First-principles data

compound; space group; case; method; remark; result
Ta3GaB3; #44; -; PET-OMAD-S (machine-learned potential); doubtful: it relaxed to a cell whose proportions differ from the given one's by over 8%; "isotropic shear modulus μ (Hill approximation) 106.0 GPa; Young's modulus (Voigt–Reuss–Hill average) 268.9 GPa; maximum zone-centre vibrational frequency of the computational cell 632.3 1/cm; mixing energy relative to Ta3B4 and Ta3Ga4 in the Immm structure 148.7 meV/atom; isotropic Poisson ratio (VRH) 0.269; longitudinal acoustic velocity (polycrystalline average) 5.101 km/s"
CsRbSn2O3; #166; ε_biax = -2.4% in the (10-10) plane; HISS; -; computed electronic band gap 1.86 eV